DFT results

We ran r²SCAN on PtCd [P4/mmm] and found that its mean Bader charge (Pt) is -0.60 e and its mean Bader charge (Cd) is 0.60 e. We ran r2SCAN+rVV10 on C13H12N4O2 [P-1] and found that its electrons per atom (filled shells, N 2p) is 3.5 and its band centre from the valence band top (filled shells, N 2p) is -5.16 eV.